Simulation summary

When Y2CuZn7 [P-4m2] is calculated with r²SCAN, the mean Bader basin volume V<sub>Bader</sub> of Y is 16.5 Å^3, the mean Bader basin volume V<sub>Bader</sub> of Cu is 17.0 Å^3 and the mean Bader basin volume V<sub>Bader</sub> of Zn is 17.8 Å^3.

When YPSe<sub>4</sub> [P2<sub>1</sub>/c] is calculated with r²SCAN+rVV10, the shortest P–Se bond length is 2.16 Å and the shortest Y–Se bond length is 2.86 Å.

We ran r²SCAN on NbRuIrPt [Pmmm] and found that its V<sub>zz</sub>(Nb) is 0.95 ×10²¹ V/m², its modulus of the niobium nuclear quadrupole coupling e²Qq/h is 7.32 MHz, its highest pure quadrupole resonance frequency of niobium is 1.20 MHz and its (V<sub>xx</sub> − V<sub>yy</sub>)/V<sub>zz</sub> at the Ru site is 0.75.

We ran r²SCAN on K<sub>2</sub>SbF<sub>6</sub> [P4<sub>2</sub>/mnm] and found that its energy above hull (E<sub>hull</sub>) is 113 meV/atom, its atomisation energy per atom is 3.76 eV per atom, its ρ is 2.94 g/cm^3 and its formation enthalpy with spin-orbit coupling is -2.698 eV per atom.

When CsNaMgTe<sub>2</sub> [C2/m] is calculated with r²SCAN+rVV10, the V/N is 37.7 A^3/atom.

We ran r²SCAN+rVV10 on the 121Sb Mössbauer spectrum of CuSb<sub>2</sub>Xe<sub>2</sub>F<sub>16</sub> [P2<sub>1</sub>/c] and found that its Sb IS vs. InSb is 9.83 mm/s, its e²qQ for Sb is 2.41 mm/s, its V<sub>zz</sub>(Sb) is -5.50 ×10²¹ V/m² and its (V<sub>xx</sub> − V<sub>yy</sub>)/V<sub>zz</sub> at the Sb site is 0.68.

When Sc8Ge3SiTe4 [R-3m] is calculated with r²SCAN, the second-order elastic constant C<sub>11</sub> is 129 GPa, the second-order elastic constant C<sub>12</sub> is 40.0 GPa, the second-order elastic constant C<sub>13</sub> is 47.2 GPa, the second-order elastic constant C<sub>33</sub> is 120 GPa, the second-order elastic constant C<sub>44</sub> is 54.6 GPa and the second-order elastic constant C<sub>14</sub> is -14.8 GPa.

When CaLa3Fe [Pm-3m] is calculated with r²SCAN, the ρ is 4.90 g/cm^3.